## La2MgMnO6 (space group R-3), start: r²SCAN
G₀W₀@r2SCAN results
G₀W₀(r²SCAN) bandgap: 4.34 eV
minimum spin-conserving direct band gap (r2SCAN+G0W0): 4.39 eV
energy separation between spin-up and spin-down conduction band edges from one-shot GW on r2SCAN: 0.00 eV
energy separation between the spin-up and spin-down valence band maxima in single-shot GW starting from r2SCAN: 0.00 eV